DFT results

Crystal; Space group; Case; measured; Functional; Remark; Result
amorphous Si75Y25 oxynitride with 40% N; -; -; -; r2SCAN+rVV10; "a learned potential made the glass; this method failed its lab check; its conductivities tend to be low"; "thermal conductivity (Allen-Feldman, 300 K) 0.845 W m-1 K-1; thermal diffusivity a (T = 300 K) 0.422 mm²/s"
MgZnC; R3̄m; periodic 2/2 multilayer; -; PBEsol; -; V/N 12 Å^3/atom
WMo₂Te₄Se₂; P3m1; -; -; r2SCAN+rVV10; -; "⟨q_Bader⟩(W) 1.22 e; ⟨q_Bader⟩(Mo) 0.65 e; ⟨q_Bader⟩(Te) -0.32 e; ⟨q_Bader⟩(Se) -0.62 e"
copper metavanadate; P1̄; +1% [001] uniaxial strain, lateral dimensions fixed; -; HSE06; -; softest optical mode frequency at q = 0 (negative if unstable) 92.83 cm⁻¹
aluminum nitride; P4₂/mnm; magnesium substituting for aluminum (Mg_Al); -; r2SCAN with HSE06 band edges; further charges may be stable; "number of unpaired electrons in the 0 charge state 1; number of unpaired electrons in the -1 charge state 0.00"
Mn₂Zr₂CSi₂; I4/mmm; -; -; LDA+SOC; -; "density of states within about 0.2 eV of the Fermi energy 0.719 states/eV per atom; maximum atom-resolved spin moment 0.714 μB; maximum absolute local orbital moment 0.007 μB"
C₁₀H₁₂AgAsF₆N₄; C2/c; -; -; r2SCAN+rVV10; -; "nearest-neighbour N–H distance 1.01 Å; nearest-neighbour C–H distance 1.08 Å; nearest-neighbour C–N distance 1.35 Å; nearest-neighbour As–F distance 1.73 Å; nearest-neighbour Ag–N distance 2.13 Å"
Mg₂Sn₂As₃P; C2; conduction electrons; -; HSE06+SOC; -; "maximum power factor per unit relaxation time (PF/τ) at 300 K 2.1 ×10¹⁰ W/(m K² s); maximum power factor per unit relaxation time (PF/τ) at 600 K 17 ×10¹⁰ W/(m K² s); maximum power factor per unit relaxation time (PF/τ) at 900 K 47 ×10¹⁰ W/(m K² s)"
Ag3AlP2; Cmce; -; -; r2SCAN+rVV10; -; formation energy from the elements -0.1 eV per atom
Ba₄LuPt₃O₁₂; C2/m; -; -; HSE06; -; "magnitude of the largest Pt magnetic moment within atomic spheres 0.14 μB; magnitude of the largest O magnetic moment within atomic spheres 0.12 μB"
Li₃CuTe₂; Ibam; -; -; r²SCAN; -; "⟨q_Bader⟩(Li) 0.88 e; ⟨q_Bader⟩(Cu) 0.10 e; ⟨q_Bader⟩(Te) -1.37 e"
Fe₂CrCSn; P4/mmm; (001) biaxial strain, ε = +1%; -; r²SCAN; -; "density of states within about 0.2 eV of the Fermi energy 0.677 states/eV per atom; DOS spin polarization near EF -22.50 %; maximum atom-resolved spin moment 2.256 μB"
FeRu₃Al₄; P4/mmm; at the lattice parameters of FeNi₃Al₄; -; HSE06; doubtful; softest optical mode frequency at q = 0 (negative if unstable) 103.6 cm⁻¹
LiSnF₅; C2/c; Sn-119 Moessbauer spectrometry; -; r²SCAN; -; "Sn isomer shift δ (vs. CaSnO₃ or SnO₂) -0.29 mm/s; Mössbauer quadrupole splitting of tin -1.48 mm/s; tin electric field gradient (Vzz) 17.9 ×10²¹ V/m²; Sn quadrupolar asymmetry parameter ηQ 0.05"
monoclinic RbH2PO4; P21/c; -; RbH2PO4 (tetragonal, I-42d): density = 2.8 g/cm³ (single crystal, 298 K); r²SCAN; -; "hull distance 9 meV/atom; cohesive energy of the solid 4.47 eV per atom; density 2.85 g/cm³"
LaCoSi₃; I4mm; (001) face, La-terminated, with Si beneath and, on the other side, Co-terminated, with 2 Si beneath; -; r²SCAN; -; "average surface formation energy 1.67 J/m2; average of the principal surface stresses (mean of both faces, tension positive) 0.5 N/m"